DFT results

## (331) magnesium polonide surface (F-43m, #216)
r2SCAN+rVV10 results
remark: may be polar
surface energy γ: 0.5 J m⁻²

## K17Fe5O16 (Cm), (010) surface, ending in K over K and O
r2SCAN+U results
surface energy γ: 0.4 J m⁻²

## (01-12) Ca2InO6Ta surface (R3, #146)
r2SCAN results
remark: may be polar
surface energy γ: 1.4 J m⁻²

## BiScO3 (C2/c), (20-1) surface, ending in half a plane of Sc over Bi
r2SCAN results
surface energy γ: 1.0 J m⁻²

## (3-1-21) Au3Ga3Li surface (R-3, #148)
r2SCAN results
surface energy γ: 0.8 J m⁻²

## (0001) Sb2SnTe4 surface (R-3m, #166), Te termination above Sb
r2SCAN+rVV10 results
surface energy γ: 0.2 J m⁻²

## C6O3N6 (P21), (100) surface
r2SCAN+D4 results
surface energy γ: 0.1 J m⁻²

## (20-25) Cl6SnTi surface (R3, #146)
r2SCAN+rVV10 results
surface energy γ: 0.2 J m⁻²

## (111) Cu7Zn16Zr6 surface (Fm-3m, #225)
r2SCAN results
surface energy γ: 1.7 J m⁻²

## (100) Ga3TaV4 surface (Immm, #71), 8.5-Å-thick slab
r2SCAN+SOC results
remark: doubtful: it includes the strain energy of another functional's geometry
surface energy γ: 2.2 J m⁻²

## (110) MnN3Nd2 surface (Immm, #71)
r2SCAN results
surface energy γ: 1.3 J m⁻²

## (101) SnV2 surface (I4/mmm, #139), 15.2-Å-thick slab
HSE06 results
remark: doubtful: it includes the strain energy of another functional's geometry
surface energy γ: 2.0 J m⁻²

## Ba2Au6Ge3 (P-62m), (10-10) surface, 13.6 Å film
r2SCAN results
surface energy γ: 0.5 J m⁻²

## (111) PbPt5Si surface (P4/mmm, #123)
r2SCAN results
remark: perhaps lowered by a distortion
surface energy γ: 1.4 J m⁻²

## dyscrasite (Ag3Sb) (Pmm2, #25), (010) surface plane, half a plane of AgSb termination above 2 Ag
r2SCAN results
surface energy γ: 0.6 J m⁻²

## (001) Ni2YZr surface (Amm2, #38), treated as non-magnetic
PBEsol results
surface energy γ: 1.3 J m⁻²